FeCo2 (space group P4/mmm, no. 123); r2SCAN meta-GGA; log moment slope with log volume: 0.38; hydrostatic bulk modulus: 200 GPa
Hf3Ti2In4 (space group C2/m); r2SCAN meta-GGA; log moment slope with log volume: 1.66; hydrostatic bulk modulus: 102 GPa